DFT (r2SCAN) predicts that KNa3TcO5 (space group C2/m, #12) has an electron density of states mass of 7.4 m_e, an effective density of conduction states at 300 K of 5e+20 per cm³, a distance to the next conduction band of its spin of 0.00 eV, a hole mass of 30 m_e, a hole density of states mass of 12 m_e and an effective density of valence states at 300 K of 1.1e+21 per cm³.